Reported measurements

Ni73.75Al26.25 (Pm-3m, Cu3Au type, zero field, fit with T^2 ln T spin-fluctuation term) was studied experimentally, and its Sommerfeld coefficient equals 7.9 ×10⁻⁴ k_B/K per atom. Fe60Co30Zr10 (amorphous) was studied experimentally, and its Sommerfeld coefficient equals 7 ×10⁻⁴ k_B/K per atom. As measured, Al70.5Pd21Re8.5 (icosahedral quasicrystal, Mackay-type) is found to have a Sommerfeld coefficient of 0.1 ×10⁻⁴ k_B/K per atom. Mg43.0Zn42.1Al14.9 (2/1 approximant) was studied experimentally, and its Sommerfeld coefficient equals 0.88 ×10⁻⁴ k_B/K per atom.